We ran r²SCAN on Ag2As3 in C2/m, #12 and found that its rigidity modulus is 15.1 GPa, its Young's modulus of elasticity is 41.9 GPa, its transverse contraction ratio is 0.39, its crystallographic density D_x is 6.36 g/cm3, its bulk modulus −V(∂P/∂V) is 58.7 GPa and its A_U is 6.5.
When a H interstitial in Bi25GaO39 in P1, #1 is calculated with HSE, the (+/−) CTL above the VBM is 2.85 eV and the (+/−) CTL below the CBM is 0.57 eV.
When the (0 0 1) face of Ca2FeN2 in C2/m, #12 (terminated by Fe over N, from the bulk band edges) is calculated with r²SCAN, the surface ionization potential (IP) is 3.07 eV.
When lanthanum niobate in F-43m, #216 is calculated with r²SCAN, the formation energy per atom is -3.11 eV per atom.